First-principles data

cubic Cr₂InTe₄ [Fd-3m] | r²SCAN | net moment per formula unit 6.8 μB
trigonal Cu₃V₅Nb₂ [P-3m1] | r²SCAN | total magnetic moment per formula unit 0.22 μB